| crystal | symmetry | theory | result | experiment |
|---|---|---|---|---|
| PbTcCl6 | C2/m | r2SCAN+rVV10 shifted to the HSE06 gap | static refractive index n(0) 2.08; electronic contribution to the dielectric constant 4.33; optical constant n at 589 nm 2.20; double refraction at long wavelengths 0.232; Δn(589 nm) 0.304; Abbe number 9.3 | - |
| HPbS | P21/c | r2SCAN shifted to the HSE06 gap+SOC | static refractive index n(0) 2.90; electronic contribution to the dielectric constant 8.39; optical constant n at 589 nm 3.66; double refraction at long wavelengths 0.715; Δn(589 nm) 1.525; photon energy hν at the 1 per micron onset of direct absorption 1.97 eV | - |
| MnCr3P6Te2O24 | P1 | r2SCAN+U shifted to the HSE06 gap | static refractive index n(0) 1.94; electronic contribution to the dielectric constant 3.75; optical constant n at 589 nm 2.02; double refraction at long wavelengths 0.145; Δn(589 nm) 0.277; photon energy hν at the 1 per micron onset of direct absorption 1.70 eV | - |
| inverse spinel nickel aluminate | P4122 | r2SCAN+U shifted to the HSE06 gap | static refractive index n(0) 1.79; electronic contribution to the dielectric constant 3.19; optical constant n at 589 nm 1.81; double refraction at long wavelengths 0.001; Δn(589 nm) 0.001; Abbe number 57 | NiAl2O4 (Fd-3m): refractive index = 1.875 (at 589 nm) |
| MgO20P4V4 | P1 | r2SCAN+U shifted to the HSE06 gap | static refractive index n(0) 1.98; electronic contribution to the dielectric constant 3.93; optical constant n at 589 nm 2.08; double refraction at long wavelengths 0.125; Δn(589 nm) 0.140; photon energy hν at the 1 per micron onset of direct absorption 2.29 eV | - |
| NaCaZnScSi4O12 | C2 | r2SCAN shifted to the HSE06 gap | static refractive index n(0) 1.69; electronic contribution to the dielectric constant 2.86; optical constant n at 589 nm 1.71; double refraction at long wavelengths 0.029; Δn(589 nm) 0.030; Abbe number 65 | - |